{"formula": "In2Ti6Si", "sg": "No. 189", "xc": "DFT (r2SCAN)", "energy above the convex hull [meV/atom]": 44, "cohesive energy Ec [eV atom⁻¹]": 4.52, "electronic density of states at the Fermi level N(EF) [per eV per atom]": 0.68, "γ_band [mJ/(mol K²)]": 14.40, "ρ [g/cm3]": 5.56}
{"formula": "Pd3MnMg2", "sg": "No. 12", "xc": "DFT (r2SCAN)", "energy above the convex hull [meV/atom]": 21, "cohesive energy Ec [eV atom⁻¹]": 3.80, "electronic density of states at the Fermi level N(EF) [per eV per atom]": 0.31, "γ_band [mJ/(mol K²)]": 4.38, "ρ [g/cm3]": 7.59}